We ran r2SCAN+rVV10 on monoclinic Bi4Zn3NiSc (Pm) and found that its theoretical band gap is 0.00 eV.